DFT results

orthorhombic AlFeMgO4 in Imma, neutral Mg vacancy, 28-atom host supercell by PBEsol -> net spin moment of the cell 0.003 μB, largest spin moment on one atom 3.847 μB
orthorhombic Au4Cu3Ti in Pmma by r2SCAN -> states at the Fermi level 0.49 per eV per atom